DFT results

| Compound | Symmetry | Functional | Percentage of total facet area from the dominant form in the equilibrium morphology [%] | Equilibrium crystal shape (ECS) flatness |
|---|---|---|---|---|
| WMoO6 | P-6 | r²SCAN+U | 78 | 1 |